Calculated properties

- LiAu₂Al (space group Fm3̄m): r²SCAN cell volume (Z = 4) 242.6 Å³